Computed values

compound & space group & case & theory & result \\
\hline
Ba4Nb2O9 & P63/m & neutral O vacancy, site 6h at 0.47 0.04 0.25, O-rich & r2SCAN meta-GGA & energy of formation with atoms fixed at their unrelaxed positions 6.10 eV; ΔM_tot 0.0 μB \\
monoclinic KCrSnO4 & Pm & - & r2SCAN+U & maximum local spin magnetic moment μ_spin within a sphere 2.48 μB \\